{"formula": "RbNa2AsO4", "sg": "I-42m", "xc": "r2SCAN", "bulk modulus B [GPa]": 47}
{"formula": "SrCaAu2Zn2", "sg": "P-3m1", "xc": "r2SCAN", "bulk modulus B [GPa]": 55}
{"formula": "ZrNi6Zn5", "sg": "P2/m", "xc": "r2SCAN", "bulk modulus B [GPa]": 162}
{"formula": "ScMnFe5InSn5", "sg": "Cmmm", "xc": "r2SCAN", "bulk modulus B [GPa]": 102}